Within r2SCAN+SOC, YAgMgTe3 in P21/m, monoclinic is found to have a r2SCAN E_g w/ SOC of 0.61 eV. YScBrCl2 in C2/m, monoclinic was studied in HSE06, where its theoretical band gap equals 1.14 eV. The (001) surface of SrSc2O4 in Cmcm (ending in SrO over O, from the bulk band edges) was studied in r2SCAN, where its surface IP equals 4.00 eV. Within r2SCAN, LaAg2Al2 in P4/nmm is found to have a ρλ along the worst axis of 19.6 ×10⁻¹⁶ Ω m². Within r2SCAN, SrBiCuS3 in Cmcm (remark: without LO-TO splitting) is found to have a highest phonon wavenumber at q = 0 (without LO–TO splitting) of 272 cm^-1. Within r2SCAN, Ni4GeSi3 in P21/m, monoclinic is found to have a bulk elastic modulus of 172 GPa. Within r2SCAN with HSE06 band edges, Al incorporated on the Ge sublattice (Al_Ge) in Hg2Ge2AsP3 in C2, monoclinic (at the allowed chemical potentials that minimize its formation energy) is found to have a formation energy for E_F in the middle of the band gap of 0.57 eV. The H-W pair (H_i–W_In) in InGaZnO4 in P2/m, monoclinic (alloy in an ordered configuration) was studied in PBE0 (remark: at or just beyond a band edge in HSE06), where its E(2+/+) - E_VBM equals 3.50 eV and its E_CBM - E(2+/+) equals 0.19 eV. Within r2SCAN, LaRhPdGa2 in P4/nmm, tetragonal is found to have an abs. cross section per particle volume (small sphere in water, 400–700 nm) of 21 μm²/μm³ and an abs. cross section per particle volume (small sphere in water, 700–1350 nm) of 5.0 μm²/μm³. Cu2MnF8 in Fmm2, orthorhombic was studied in r2SCAN+U, where its average QTAIM atomic volume of Cu equals 9.1 Å3, its average QTAIM atomic volume of Mn equals 6.3 Å3 and its average QTAIM atomic volume of F equals 11.9 Å3. Within r2SCAN, RbPt(SO4)2 in P-1, triclinic (calculated at 600 K) is found to have a 3rd-order/2nd-order force ratio in percent for thermal displacements with classical statistics of 20, a four-phonon share of heat-carrying phonon scattering in per cent of 29 and a Wigner coherence term as a percentage of total κ_L of 38. A neutral C vacancy defect (Vac_C) in monoclinic Ag2CO3 (C-rich growth conditions) was studied in r2SCAN, where its formation energy before relaxation equals 9.08 eV.